Calculated properties

| Formula | Space group | Functional | Result |
|---|---|---|---|
| WRu | Imma | MACE-MPA-0 (machine-learned potential) | unit-cell volume 240.0 Å³; number of formula units Z 8 |
| Fe9CoPtPd | Pm, no. 6 | DFT-PBEsol | unit-cell volume (12 atoms) 143.8 Å³; volume per atom 11.98 Å³ |
| La3AuIn2 | P4/mmm, no. 123 | r2SCAN+D3(BJ)-ATM | cell volume V 174.7 Å³; number of atoms in the cell 6 |
| BAs | P3m1 | rev-vdW-DF2 | unit cell volume (Z = 2) 73.29 Å³ |
| HfTiPt2S8 | C2/m, no. 12 | DFT (r2SCAN) | unit cell volume 493.1 Å³; number of formula units Z 2 |
| As2Te2S | P21/c, no. 14 | r2SCANh | unit cell volume (Z = 4) 611.0 Å³; volume per atom 30.55 Å³ |
| Sr2ScBiO6 | P21/c, no. 14 | r2SCAN+D3(BJ)-ATM | unit cell volume (Z = 2) 274.2 Å³ |
| Li3PaU3S8 | R-3m | DFT (r2SCAN) | unit cell volume (hexagonal axes, 45 atoms) 1037 Å³ |
| SnWS2Se2 | P2/m, no. 10 | rev-vdW-DF2 | volume of the conventional unit cell (Z = 1) 135.0 Å³ |
| K6Mn9Te4O24 | P-1, no. 2 | r2SCAN+U | unit cell volume (Z = 1) 636.0 Å³ |
| Sr2In2O5 | C2/m | SevenNet-0 (machine-learned potential) | unit cell volume (18 atoms) 275.7 Å³; volume per atom 15.32 Å³ |
| Zn2TaN3 | Cmc21, no. 36 | DFT-PBEsol | cell volume 299.7 Å³; number of formula units Z 4; volume per atom 12.49 Å³ |
| CuNbS2 | R3m, no. 160 | DFT-PBEsol | unit cell volume (hexagonal axes) 776.6 Å³; number of formula units Z 12 |
| CsKTeCl4I2 | I-4m2, no. 119 | DFT (r2SCAN) | volume of the conventional unit cell 654.0 Å³; number of formula units Z 2 |
| Na6CS | Pmmm | DFT-PBEsol | conventional cell volume 210.2 Å³; number of formula units Z 1; volume per atom 26.27 Å³ |
| InAuPtSn | P3m1, no. 156 | DFT-PBE | cell volume V (Z = 1) 88.00 Å³ |
| Ba2Y2O5 | P4/mmm, no. 123 | DFT (r2SCAN) | volume of the conventional unit cell 161.9 Å³; number of atoms in the cell 9 |
| Li2Cu5Zn5 | P3m1, no. 156 | DFT (r2SCAN) | unit cell volume (12 atoms) 151.2 Å³ |
| Na4InO2F3 | R-3m, no. 166 | DFT (r2SCAN) | unit cell volume (hexagonal axes, Z = 3) 363.9 Å³ |
| cubic PbHfO3 | Pm-3m | hybrid DFT (HSE06) | cell volume V (5 atoms) 69.67 Å³ |
| Ni6IrCo | P4/mmm, no. 123 | DFT (r2SCAN) | unit cell volume 89.73 Å³; number of formula units Z 1; volume per atom 11.22 Å³ |
| RuNi5Si6 | Pmm2, no. 25 | hybrid DFT (HSE06) | unit cell volume (12 atoms) 139.0 Å³; volume per atom 11.59 Å³ |
| wurtzite AlSb | - | SevenNet-0 (machine-learned potential) | cell volume 121.0 Å³; number of formula units Z 2 |
| AgInSeTe | Cc, no. 9 | DFT (r2SCAN) | unit cell volume 495.5 Å³; number of formula units Z 4 |